Task: estimate the DFT-r2SCAN result for alpha-cristobalite aluminum phosphate.
Answer: energy relative to the Cmcm structure -51.65 meV/atom